DFT results

PBEsol+DMFT run on Co2MoTi3, thin (101)-oriented layer, ≈9-Å-thick layer, film plane {310} in the underlying cubic frame finished: linear specific heat coefficient γ = 23.796 mJ/(mol K²)
DFT-r2SCAN run on La3MnGaS7 in P63 finished: heat capacity Cv at 50 K = 79 J/(mol K), heat capacity Cv at 100 K = 175 J/(mol K), heat capacity Cv at 200 K = 253 J/(mol K), heat capacity Cv at 298 K = 277 J/(mol K), heat capacity Cv at 600 K = 294 J/(mol K), heat capacity Cv at 1000 K = 298 J/(mol K)
DFT-r2SCAN run on tetragonal Ta4Zr3 in I4/mmm finished: convex hull distance ΔE_hull = 107 meV per atom, cohesive energy = 6.88 eV atom⁻¹, DOS at the Fermi level = 1.12 per eV per atom, γ_band = 18.48 mJ/(mol K²), density = 11.7 g/cc, formation energy per atom including spin-orbit coupling = 0.102 eV atom⁻¹
PBEsol+DMFT run on tetragonal CoTa2 in I4/mcm, -0.8% uniaxial strain parallel to [001] finished: linear specific heat coefficient γ = 5.751 mJ/(mol K²)